DFT results

hafnium sulfide HfS2 in R-3m | r²SCAN with spin–orbit coupling | spin-splitting energy ΔE (VB) 0.00 meV | valence-band spin-splitting strength α_v 0.00 eV Å | spin splitting of the conduction band 0.00 meV | coefficient α of the linear-in-k spin splitting in the conduction band 0.00 eV Å